{"compound": "Ca2PbHgCl8", "space_group": "P2/m, no. 10", "method": "r2SCAN+rVV10", "volume of the conventional unit cell (Z = 1) [Å³]": 334.6}
{"compound": "MgZn2O3", "space_group": "P-3m1, no. 164", "method": "rigid-ion Morse (force field)", "cell volume V (Z = 1) [Å³]": 55.24, "volume per atom [Å³]": 9.207}
{"compound": "BaYCuTe3", "space_group": "Cmcm, no. 63", "method": "DFT-r2SCAN", "conventional cell volume [Å³]": 756.7, "number of formula units Z": 4}
{"compound": "Sc8NiIn3", "space_group": "P63mc, no. 186", "method": "DFT-r2SCAN", "conventional cell volume (Z = 2) [Å³]": 529.4, "volume per atom [Å³]": 22.06}
{"compound": "MgPtTeO6", "space_group": "P312, no. 149", "method": "r2SCAN+rVV10", "cell volume V (Z = 1) [Å³]": 109.4}
{"compound": "LuFe12", "space_group": "I4/mmm", "method": "DFT-r2SCAN", "unit-cell volume [Å³]": 337.0, "number of atoms in the cell": 26}
{"compound": "NaBC", "space_group": "R3m", "method": "r2SCAN+rVV10", "cell volume (hexagonal axes) [Å³]": 89.37, "number of atoms in the cell": 9}
{"compound": "Sr2YbPaO6", "space_group": "R-3m, no. 166", "method": "DFT-r2SCAN", "conventional cell volume (hexagonal axes) [Å³]": 488.7, "number of atoms in the cell": 30}
{"compound": "BaHfWO6", "space_group": "Pnnm, no. 58", "method": "DFT-r2SCAN", "unit cell volume (Z = 4) [Å³]": 508.7}
{"compound": "Zr(SCN)2S", "space_group": "P-1, no. 2", "method": "DFT-r2SCAN", "unit cell volume [Å³]": 369.0, "number of atoms in the cell": 16}
{"compound": "RbHf3N4", "space_group": "R-3m", "method": "DFT-r2SCAN", "conventional cell volume (hexagonal axes) [Å³]": 328.8, "number of formula units Z": 3, "volume per atom [Å³]": 13.70}
{"compound": "NaBiF6", "space_group": "R-3, no. 148", "method": "SevenNet-0 (machine-learned potential)", "cell volume (hexagonal axes) [Å³]": 427.5, "number of atoms in the cell": 24, "volume per atom [Å³]": 17.81}
{"compound": "ZrSe2", "space_group": "P21/m, no. 11", "method": "DFT-r2SCAN", "unit cell volume (6 atoms) [Å³]": 141.8, "volume per atom [Å³]": 23.64}
{"compound": "Mo4Rh3Pt", "space_group": "Cmm2, no. 35", "method": "PET-OMat-S (machine-learned potential)", "unit cell volume [Å³]": 238.1, "number of atoms in the cell": 16, "volume per atom [Å³]": 14.88}
{"compound": "rocksalt TiN", "space_group": "Fm-3m, no. 225", "method": "r2SCAN+rVV10", "unit cell volume (8 atoms) [Å³]": 75.41}
{"compound": "Ag2PbSbI", "space_group": "P3m1, no. 156", "method": "r2SCAN+rVV10", "unit cell volume (5 atoms) [Å³]": 148.6}
{"compound": "Cd2BiSbGa2S8", "space_group": "C2, no. 5", "method": "SevenNet-0 (machine-learned potential)", "unit cell volume [Å³]": 751.3, "number of atoms in the cell": 28, "volume per atom [Å³]": 26.83}
{"compound": "bcc Cs", "method": "PBE+D3", "volume of the unit cell (2 atoms) [Å³]": 219.7}
{"compound": "CaLaZnIn", "space_group": "F-43m, no. 216", "method": "DFT-PBEsol", "volume of the conventional unit cell [Å³]": 429.0, "number of formula units Z": 4}
{"compound": "Fe3Pt2", "space_group": "P-3m1", "method": "MACE-MPA-0 (machine-learned potential)", "volume of the unit cell (Z = 1) [Å³]": 79.54}
{"compound": "Sn5S2Se2Te", "space_group": "Imm2", "method": "PET-OMat-S (machine-learned potential)", "volume of the conventional unit cell [Å³]": 559.6, "number of formula units Z": 2}
{"compound": "Li2CaPb", "space_group": "Fm-3m, no. 225", "method": "DFT-r2SCAN", "volume of the conventional unit cell (Z = 4) [Å³]": 342.2}
{"compound": "GaAlBP3", "space_group": "Cm, no. 8", "method": "PET-OMAD-S (machine-learned potential)", "conventional cell volume (Z = 2) [Å³]": 203.7}
{"compound": "hexagonal perovskite Ba5Nb4O15", "method": "revTPSS", "cell volume V [Å³]": 344.4, "number of formula units Z": 1, "volume per atom [Å³]": 14.35}